Within HSE06, the (112̄0) surface plane of Ni₂AuSn₄ (space group R3̄m) (film thickness 4.2 Å) (remark: doubtful: it includes the strain energy of another functional's geometry) is found to have a surface energy of 0.86 J/m².
Within HSE06, BaAlSbS₄ (space group P2₁/m) is found to have a calculated band gap of 3.09 eV.
Ga₃Al₂P₄N (space group R3m) was studied in HSE06, where its volume equals 18.6 Å³ per atom.
Within LAK, Zr₄GaC (space group P4/mcc) is found to have a density of states within about 0.4 eV of the Fermi level of 0.815 states/eV per atom.
La4Pt2O (space group I4/mmm) was studied in r²SCAN, where its mean interband ε2 from 800 to 2500 nm equals 26.
Within r²SCAN, BaSmCuS₃ (space group Cmcm) (remark: 4f levels left out) is found to have an energy above hull of 0.0 meV/atom and a density of 5.18 g/cm³.
RbGaS2 (space group C2/c) was studied in r²SCAN+rVV10, where its energy above hull equals 0.0 meV/atom, its cohesive energy equals 3.76 eV/atom and its density equals 3.51 g/cm³.
Sc₅TiAl₄ (space group P4/mmm) was studied in r²SCAN, where its bulk modulus equals 80 GPa.
Within r²SCAN+rVV10 with HSE06 band edges, a film of rhombohedral MoS₂(0001) on CaPtO₃(010) is found to have a valence offset (film less substrate) of -0.0685 eV and a conduction offset (film less substrate) of -1.77 eV.
Within r²SCAN+rVV10, KLaTe₂(0001) covered by LaCu₂(101̄1) (remark: this method failed a lab check: work of separation) is found to have a work of separation of 0.32 J/m².
Within r²SCAN, GaAl₂P₂N (space group Imm2) is found to have a mean electron mass of 0.26 electron masses.
C₁₀H₂₂N₄S₂ (space group P2₁/c) was studied in HSE06, where its calculated least direct gap equals 5.92 eV and its calculated band gap with spin-orbit coupling equals 5.92 eV.